Calculated properties

At the HLE17 level, the yttrium indium gallium nitride YInGa₂N₄ (I-4) ((001)-plane biaxial strain: -3.6%) shows a calculated band gap Eg of 2.0 eV.
According to r²SCAN, Hf₅Te₆Se₂ (C2/m) has a calculated band gap Eg of 0.0 eV.
According to GW (G₀W₀@r2SCAN), CrSrSeO₆ (C2) has a calculated band gap Eg of 2.4 eV.
According to r²SCAN, the magnesium zinc molybdenum oxide MgZn₂Mo₂O₉ (P2₁/m) has a calculated band gap Eg of 3.8 eV.
At the HSE06+D3 level, OsCl4 (Cmmm) (+2% biaxial strain in the (001) plane) shows a calculated band gap Eg of 2.1 eV.
At the HSE06 level, SrMgLi₂Ga₂ intermetallic (P-3m1) shows a calculated band gap Eg of 0.0 eV.
At the HSE06 level, Zn₇Cd₅Se₈S₄ (P1) shows a calculated band gap Eg of 2.2 eV.
According to HSE06, CsCd4As3 (R-3m) has a calculated band gap Eg of 0.1 eV.
According to LDA, Rh₈Co intermetallic (I4/mmm) (remark: not the ground state) has a calculated band gap Eg of 0.0 eV.
According to r2SCANh, orthorhombic ScPrO₃ (remark: 4f levels left out) has a calculated band gap Eg of 5.8 eV. In the lab, it shows a band gap of 4.74 eV.
According to HSEsol, the (100) facet of CaPtAl intermetallic (Pnma) (d_slab = 10.6 Å) has a calculated band gap Eg of 0.0 eV.
At the LDA level, TaWMo2S8 (P3m1) shows a calculated band gap Eg of 0.0 eV.